First-principles data

hybrid DFT (HSE06) predicts that LiScWMo2O8 [Cmc21] has a heat of formation of -2.4 eV atom⁻¹.
r2SCAN+U predicts that PbFe<sub>3</sub>C<sub>4</sub>O<sub>12</sub> [C2] has a magnitude of the Fe spin magnetic moment with spin-orbit coupling of 3.46 μ_B and a net spin magnetisation including spin-orbit coupling of 4.00 μB per formula unit.